Formula, Method, Remark, Density [g cm⁻³], Young's modulus E [GPa], Mean coordination of the cations, Bond length (mean) [Å], Formation energy relative to the pure elements [eV per atom]
a-Si0.48Al0.32B0.2Ox, r²SCAN+rVV10, a learned potential made the glass, 2.329, 71.7, 3.87, 1.631, -2.92